[r²SCAN+rVV10] Tl3Pr2PmS6 (C2/m): unit cell volume = 667.4 Å³, number of atoms in the cell = 24, volume per atom = 27.81 Å³
[LDA] ZrGa3 (Pm-3m): unit cell volume (Z = 1) = 65.23 Å³
[r2SCAN] ScTiGe (I4/mmm): cell volume V (Z = 4) = 224.4 Å³
[PBEsol] Pd3PtGe2Si2 (Pm): cell volume = 122.5 Å³, number of formula units Z = 1
[r2SCAN] ScMgZr4 (P21/m): unit cell volume (12 atoms) = 279.7 Å³
[LDA] Ta2HfSi6 (C222): volume of the unit cell = 261.2 Å³, number of atoms in the cell = 18, volume per atom = 14.51 Å³
[r²SCAN+U] Mn(BF4)F (C2/c): unit cell volume = 391.7 Å³, number of formula units Z = 4, volume per atom = 13.99 Å³
[EAM (force field)] Au3Ag2Cu2Al2 (P3m1): unit cell volume = 144.9 Å³, number of atoms in the cell = 9
[vdW-DF-cx] S (P42/mnm) (remark: doubtful: the k-mesh, or the interpolation on it, may be too coarse): unit cell volume = 87.59 Å³, number of atoms in the cell = 4, volume per atom = 21.90 Å³
[SevenNet-l3i5 (machine-learned potential)] YScO3 (R-3c): unit cell volume (hexagonal axes) = 384.2 Å³, number of atoms in the cell = 30, volume per atom = 12.81 Å³
[PBEsol] Ba2Cu3 (R-3m): cell volume V (hexagonal axes) = 406.4 Å³, number of atoms in the cell = 15
[r²SCAN+rVV10] AsTeSe4 (C2/m): unit-cell volume (Z = 2) = 301.2 Å³
[r²SCAN+rVV10] Rb2ZrTe3 (P21/c): conventional cell volume (24 atoms) = 911.0 Å³
[PBE] Ti2MoIr3Ga3 (P63/mcm): unit cell volume (18 atoms) = 268.4 Å³
[PET-OMAD-S (machine-learned potential)] CaNiBN (P4/nmm): volume of the unit cell (8 atoms) = 91.56 Å³
[RPBE+SOC] TiAl3 (P4/mmm): cell volume V (4 atoms) = 67.28 Å³
[vdW-DF-cx] ordered Cs0.5Rb0.5LiSe (P4mm): unit cell volume = 165.8 Å³, number of atoms in the cell = 6
[r2SCAN] Zr4C3O (Pm-3m): volume of the unit cell = 102.2 Å³, number of atoms in the cell = 8
[PET-OMat-S (machine-learned potential)] FeCoB2 (Amm2): unit cell volume (Z = 2) = 62.84 Å³
[PBEsol] MgCd3S3Se (Pmmm): cell volume = 159.3 Å³, number of formula units Z = 1
[r²SCAN+U] MnTi2O6 (P42/mnm): volume of the unit cell = 181.1 Å³, number of atoms in the cell = 18, volume per atom = 10.06 Å³
[PBEsol] NbCo3Al2 (P4/mmm): unit cell volume = 72.23 Å³, number of formula units Z = 1
[r²SCAN+rVV10+SOC] CdHg2ZnTe4 (P-4m2): unit cell volume = 262.1 Å³, number of formula units Z = 1, volume per atom = 32.76 Å³
[r²SCANh] Cu2HgGeSeS3 (Cm): cell volume = 329.9 Å³, number of atoms in the cell = 16
[r2SCAN] ZrAuSn2 (P4/mmm): unit cell volume = 85.05 Å³, number of formula units Z = 1, volume per atom = 21.26 Å³
[r2SCAN] Mg2Si (Fm-3m): unit cell volume (Z = 4) = 254.6 Å³, volume per atom = 21.22 Å³
[r2SCAN] CePd6Sb (Fm-3m): unit cell volume = 541.8 Å³, number of atoms in the cell = 32
[PET-OMat-S (machine-learned potential)] Nb3Co2In3 (P-62m): volume of the conventional unit cell = 139.8 Å³, number of atoms in the cell = 8, volume per atom = 17.48 Å³
[SevenNet-0 (machine-learned potential)] YRhSi (P4/nmm): unit cell volume = 115.8 Å³, number of atoms in the cell = 6, volume per atom = 19.30 Å³
[r2SCAN] Nb3Pd (Cmmm): unit cell volume (Z = 2) = 136.7 Å³
[r2SCAN] BaAu4Cd2 (Pnnm): unit cell volume (Z = 2) = 318.6 Å³, volume per atom = 22.76 Å³
[r2SCAN] LaTh2CuAs4 (I-42d): volume of the unit cell = 768.3 Å³, number of atoms in the cell = 32